DFT results

formula, symmetry, functional, result
Ir₃Ge₇, Im3̄m, DFT-r2SCAN, plasma frequency 1.21 eV; RMS Fermi velocity 3.79 ×10⁵ m/s; interconnect figure of merit ρλ 135 ×10⁻¹⁶ Ω m²
La₇Ni₃, P6₃mc, DFT-r2SCAN, plasma frequency 1.83 eV; RMS Fermi velocity 1.99 ×10⁵ m/s; interconnect figure of merit ρλ 31.4 ×10⁻¹⁶ Ω m²; lowest plasma frequency ω_p 1.67 eV; maximum Drude plasma frequency 2.11 eV; resistivity–mean free path product along the best axis 24.3 ×10⁻¹⁶ Ω m²